DFT-r2SCAN gives NpAs2 in P4/nmm an interband ε2 (0.5 eV) of 47, an interband ε2 (0.75 eV) of 30, an interband ε2 (1 eV) of 32, an interband ε2 (1.25 eV) of 28, an interband ε2 (1.5 eV) of 17 and an interband ε2 (2 eV) of 17. DFT-r2SCAN predicts that La₂Cu₂Au₃ in Cmcm, no. 63 has an interband ε2 (0.5 eV) of 79, an interband ε2 (0.75 eV) of 57, an interband ε2 (1 eV) of 41, an interband ε2 (1.25 eV) of 29, an interband ε2 (1.5 eV) of 21 and an interband ε2 (2 eV) of 13. DFT-r2SCAN gives Y₂IrAl₄Ge₂ in I4/mmm, no. 139 an interband ε2 (0.5 eV) of 20, an interband ε2 (0.75 eV) of 19, an interband ε2 (1 eV) of 22, an interband ε2 (1.25 eV) of 19, an interband ε2 (1.5 eV) of 20 and an interband ε2 (2 eV) of 14. DFT-r2SCAN gives Rh₂WGa in P4/mmm, no. 123 an interband ε2 (3 eV) of 20 and an interband ε2 (5 eV) of 12. DFT-r2SCAN gives SrPd₆Ge₄ in P-6m2, no. 187 an interband ε2 (0.5 eV) of 64, an interband ε2 (0.75 eV) of 63, an interband ε2 (1 eV) of 37, an interband ε2 (1.25 eV) of 34, an interband ε2 (1.5 eV) of 19 and an interband ε2 (2 eV) of 15. DFT-r2SCAN predicts that HfV₄W in F-43m, no. 216 has an interband ε2 (3 eV) of 17 and an interband ε2 (5 eV) of 11. DFT-r2SCAN predicts that Pd2Pt3Cu4 in C2/m has an interband ε2 (0.5 eV) of 128, an interband ε2 (0.75 eV) of 71, an interband ε2 (1 eV) of 52, an interband ε2 (1.25 eV) of 43, an interband ε2 (1.5 eV) of 32 and an interband ε2 (2 eV) of 21. DFT-r2SCAN predicts that TiPd₅Au₄ in C2/m, no. 12 has an interband ε2 (3 eV) of 13 and an interband ε2 (5 eV) of 5.1. DFT-r2SCAN gives SrCaInAl in F-43m, no. 216 an interband ε2 (0.5 eV) of 16, an interband ε2 (0.75 eV) of 11, an interband ε2 (1 eV) of 12, an interband ε2 (1.25 eV) of 15, an interband ε2 (1.5 eV) of 19 and an interband ε2 (2 eV) of 12. DFT-r2SCAN predicts that SrCoGa₄ in Pmma, no. 51 has an interband ε2 (3 eV) of 16 and an interband ε2 (5 eV) of 8.4. DFT-r2SCAN predicts that Y₂CoAuAl₄ in Amm2, no. 38 has an interband ε2 (0.5 eV) of 35, an interband ε2 (0.75 eV) of 24, an interband ε2 (1 eV) of 17, an interband ε2 (1.25 eV) of 22, an interband ε2 (1.5 eV) of 29 and an interband ε2 (2 eV) of 23. DFT-r2SCAN gives Ag₇Ga₅ in C2/m, no. 12 an interband ε2 (3 eV) of 9.1 and an interband ε2 (5 eV) of 3.5.